{"compound": "Ge3Te4", "space_group": "No. 166", "method": "r²SCAN+rVV10", "occupied Te 5p band center relative to the Fermi level [eV]": -2.82}
{"compound": "Bi7Al8MoB16O48", "space_group": "No. 5", "system": "(001) surface", "method": "r²SCAN", "surface energy σ [J m⁻²]": 0.90}